Calculated properties

According to r2SCAN, tetragonal La₂IrPt₃As₄ (space group P4̄m2, #115) has a field gradient Vzz (La) of -1.76 ×10²¹ V/m², a field gradient's asymmetry (La) of 0.74, a quadrupole coupling size (La) of 8.75 MHz and a highest NQR line (La) of 1.76 MHz.
At the r2SCAN level, tetragonal ZrTiFe₂ (space group P4/mmm, #123) shows a field gradient Vzz (Zr) of 1.85 ×10²¹ V/m², a field gradient's asymmetry (Zr) of 0.00, a quadrupole coupling size (Zr) of 7.85 MHz, a highest NQR line (Zr) of 2.36 MHz, a field gradient Vzz (Ti) of -0.02 ×10²¹ V/m² and a field gradient Vzz (Fe) of 0.59 ×10²¹ V/m².
According to r2SCAN, tetragonal Rb₂BaOs₂O₇ (space group I4/mmm, #139) has a field gradient Vzz (Rb) of 3.22 ×10²¹ V/m², a field gradient's asymmetry (Rb) of 0.00, a quadrupole coupling size (Rb) of 10.4 MHz, a highest NQR line (Rb) of 5.20 MHz, a field gradient Vzz (Ba) of 2.30 ×10²¹ V/m² and a field gradient's asymmetry (Ba) of 0.00.
At the r2SCAN+rVV10 level, triclinic C₉H₂₀Cl₂O₄Ti (space group P1̄, #2) shows a field gradient Vzz (Ti) of -5.79 ×10²¹ V/m², a field gradient's asymmetry (Ti) of 0.47, a quadrupole coupling size (Ti) of 34.6 MHz and a highest NQR line (Ti) of 7.25 MHz.